{"compound": "interface of Hg₀.₃₇₅Zn₀.₆₂₅S₀.₃₁₂₅Se₀.₆₈₇₅ with InP, coherently strained to (110)-oriented InP", "method": "HSE06 + spin-orbit coupling", "remark": "this method failed a lab check: barrier for electrons", "conduction-band offset (InP minus Hg₀.₃₇₅Zn₀.₆₂₅S₀.₃₁₂₅Se₀.₆₈₇₅) [eV]": 0.411}
{"compound": "interface of β-(AlₓGa₁₋ₓ)₂O₃ (x = 0.375) with β-(AlₓGa₁₋ₓ)₂O₃ (x = 0.625), coherently strained to (001)-oriented β-Al₁.₂₅Ga₀.₇₅O₃", "method": "a dielectric-dependent hybrid + spin-orbit coupling", "conduction-band offset (β-Al₁.₂₅Ga₀.₇₅O₃ minus β-Al₀.₇₅Ga₁.₂₅O₃) [eV]": 0.506, "calculated E_g(β-Al₀.₇₅Ga₁.₂₅O₃) [eV]": 6.058, "calculated E_g(β-Al₁.₂₅Ga₀.₇₅O₃) [eV]": 6.701}
{"compound": "AlAs0.875Sb0.125/In0.0625Al0.375Ga0.5625As on InP(001)", "method": "HSE06 + spin-orbit coupling", "conduction-band offset (In₀.₀₆₂₅Al₀.₃₇₅Ga₀.₅₆₂₅As minus AlAs₀.₈₇₅Sb₀.₁₂₅) [eV]": -0.118, "valence-band offset (AlAs₀.₈₇₅Sb₀.₁₂₅ minus In₀.₀₆₂₅Al₀.₃₇₅Ga₀.₅₆₂₅As) [eV]": -0.209, "calculated E_g(AlAs₀.₈₇₅Sb₀.₁₂₅) [eV]": 1.537, "calculated E_g(In₀.₀₆₂₅Al₀.₃₇₅Ga₀.₅₆₂₅As) [eV]": 1.210}
{"compound": "interface of β-(AlₓGa₁₋ₓ)₂O₃ (x = 0.375) with β-(AlₓGa₁₋ₓ)₂O₃ (x = 0.25), coherently strained to (2̄01)-oriented β-Al₀.₅Ga₁.₅O₃", "method": "a dielectric-dependent hybrid + spin-orbit coupling", "conduction-band offset (β-Al₀.₅Ga₁.₅O₃ minus β-Al₀.₇₅Ga₁.₂₅O₃) [eV]": -0.244, "calculated E_g(β-Al₀.₇₅Ga₁.₂₅O₃) [eV]": 5.886, "calculated E_g(β-Al₀.₅Ga₁.₅O₃) [eV]": 5.554}
{"compound": "interface of InP with InAs, coherently strained to (001)-oriented InP", "method": "HSE06 + spin-orbit coupling", "conduction-band offset (InAs minus InP) [eV]": -0.485, "valence-band offset (InP minus InAs) [eV]": -0.581, "calculated E_g(InP) [eV]": 1.384, "calculated E_g(InAs) [eV]": 0.319, "observed": "the interface of InP with InAs: conduction band offset = 0.5 eV (InP's edge is the higher)"}
{"compound": "Si0.78125Ge0.15625Sn0.0625/Ge on Si0.5Ge0.5(001)", "method": "HSE06 + spin-orbit coupling", "conduction-band offset (Ge minus Si₀.₇₈₁₂₅Ge₀.₁₅₆₂₅Sn₀.₀₆₂₅) [eV]": 0.401, "valence-band offset (Si₀.₇₈₁₂₅Ge₀.₁₅₆₂₅Sn₀.₀₆₂₅ minus Ge) [eV]": -0.635, "calculated E_g(Si₀.₇₈₁₂₅Ge₀.₁₅₆₂₅Sn₀.₀₆₂₅) [eV]": 0.915, "calculated E_g(Ge) [eV]": 0.681}
{"compound": "interface of In₀.₃₁₂₅Ga₀.₆₈₇₅As₀.₃₇₅Sb₀.₆₂₅ with In₀.₅Ga₀.₅As₀.₃₁₂₅Sb₀.₆₈₇₅, coherently strained to (001)-oriented InAs₀.₇₅Sb₀.₂₅", "method": "HSE06 + spin-orbit coupling", "conduction-band offset (In₀.₅Ga₀.₅As₀.₃₁₂₅Sb₀.₆₈₇₅ minus In₀.₃₁₂₅Ga₀.₆₈₇₅As₀.₃₇₅Sb₀.₆₂₅) [eV]": 0.055, "valence-band offset (In₀.₃₁₂₅Ga₀.₆₈₇₅As₀.₃₇₅Sb₀.₆₂₅ minus In₀.₅Ga₀.₅As₀.₃₁₂₅Sb₀.₆₈₇₅) [eV]": 0.001, "calculated E_g(In₀.₃₁₂₅Ga₀.₆₈₇₅As₀.₃₇₅Sb₀.₆₂₅) [eV]": 0.126, "calculated E_g(In₀.₅Ga₀.₅As₀.₃₁₂₅Sb₀.₆₈₇₅) [eV]": 0.182}
{"compound": "KTa0.25Nb0.75O3/LaGa0.25Sc0.75O3 on LaGa0.25Sc0.75O3(001)", "method": "a dielectric-dependent hybrid + spin-orbit coupling", "remark": "this method failed a lab check: barrier for electrons", "conduction-band offset (LaGa₀.₂₅Sc₀.₇₅O₃ minus KTa₀.₂₅Nb₀.₇₅O₃) [eV]": 3.235}